DFT results

| formula | space group | case | theory | remark | result |
|---|---|---|---|---|---|
| orthorhombic AgInS2 | - | indium-on-silver antisite | r2SCAN with HSE06 band edges | - | unpaired electrons (charge +2) 0.00; unpaired electrons (charge +1) 1; unpaired electrons (charge 0) 0.00 |
| Y3ScO6 | Ia-3 | interstitial Sc | HSE06 hybrid DFT | - | transition level above valence band (0/-1) 4.88 eV; transition level below conduction band (0/-1) 0.48 eV; transition level above valence band (-1/-2) 5.21 eV; transition level below conduction band (-1/-2) 0.16 eV |
| Cs2CaCl2I2 | I4/mmm, No. 139 | -1.5% strain applied along the [100] axis | r2SCAN meta-GGA | - | lowest optical phonon at the zone centre (negative if imaginary) 30.64 cm⁻¹; mean electronic relative permittivity 2.857; long-wavelength refractive index (mean over directions) 1.690 |
| ZrTe4 | P21/m, No. 11 | - | optB86b-vdW | - | net moment 0.0 μB/atom |
| V6PtAu | Pm-3 | - | r2SCAN meta-GGA | - | bulk modulus 183 GPa |
| PbZnSeTe | - | sheet, two layers, turned 180°, Se over Zn | r2SCAN+D3(BJ) | - | binding energy of the two layers 0.256 J/m² |
| Cs4Re6(CN)4S9 | P-1, No. 2 | - | r2SCAN+rVV10 | - | nearest neighbours (C–N) 1.17 Å; nearest neighbours (Re–C) 2.08 Å; nearest neighbours (Re–S) 2.39 Å; nearest neighbours (Cs–N) 3.01 Å |
| TiNbGe(10-10) surface | P-62m, No. 189 | t_film = 17.8 Å | r2SCAN+SOC | doubtful: it includes the strain energy of another functional's geometry | surface energy 2.3 J/m2 |